| formula | space group | functional | ratio of the highest to the lowest resistivity by direction | phonon-limited resistivity at 300 K along the best direction [μΩ cm] | resistivity at 300 K of a square wire 8 nm wide [μΩ cm] | Drude lifetime of the electrons at 300 K [fs] | plasma energy in PBEsol [eV] | phonon-limited resistivity at 77 K by Ziman's formula [μΩ cm] |
|---|---|---|---|---|---|---|---|---|
| cubic protactinium nitride (PaN) | Fm-3m | GGA-PBEsol | 1.00 | 2.48 | 11.6 | 77.6 | 5.05 | 0.31 |